First-principles data

We ran PBE+U on YTlNi$_{6}$O$_{8}$ (space group #200) (remark: another spin order may be lower) and found that its total spin moment is 9.50 μB/formula unit. We ran HSE06 on Fe2PtMnNi4 (space group P4/mmm) (remark: another spin order may be lower) and found that its total spin moment is 13.34 μB/formula unit. We ran r²SCAN on BaTiSi$_{3}$O$_{9}$ (space group #173) and found that its total spin moment is 0.00 μB/formula unit. When CoCu (space group P3m1) is calculated with optB88-vdW, the total spin moment is 1.53 μB/formula unit.